Calculated properties

## Al3BN4 (P-6m2, No. 187)
r2SCAN results
cell volume (Z = 1): 71.85 Å³
volume per atom: 8.981 Å³

## Sn2TeSe (P4/mmm, No. 123)
PBE results
unit cell volume: 121.6 Å³
number of formula units Z: 1
volume per atom: 30.40 Å³

## HfCo7 (P4/mmm)
r2SCAN results
conventional cell volume: 94.96 Å³
number of atoms in the cell: 8

## trisodium arsenide (Na3As) (Cmcm, No. 63)
r2SCAN+rVV10 results
cell volume: 401.8 Å³
number of atoms in the cell: 16

## Al2Os3ReTa2 (Pn-3m, No. 224)
r2SCAN results
conventional cell volume: 238.9 Å³
number of formula units Z: 2

## Sn2In2AuSb (R3m, No. 160)
r2SCAN results
conventional cell volume (hexagonal axes, Z = 3): 498.9 Å³

## RbCsF4 (P4/mmm, No. 123)
PET-MAD-S 1.6 (machine-learned potential) results
unit cell volume: 123.3 Å³
number of formula units Z: 1
volume per atom: 20.55 Å³

## HfLiScSe4 (Imma, No. 74)
r2SCAN results
volume of the conventional unit cell (28 atoms): 677.4 Å³

## Rh5Mg (P-62m, No. 189)
LDA results
unit cell volume: 81.50 Å³
number of formula units Z: 1
volume per atom: 13.58 Å³

## Ag3NbS4 (P-43m)
PBEsol results
volume of the conventional unit cell: 208.3 Å³
number of atoms in the cell: 8

## PbGeSiS6 (P2, No. 3)
PBE results
remark: doubtful
unit cell volume: 293.4 Å³
number of formula units Z: 1
volume per atom: 32.60 Å³

## CoMo2 (Fm-3m, No. 225)
LDA results
volume of the unit cell: 178.8 Å³
number of atoms in the cell: 12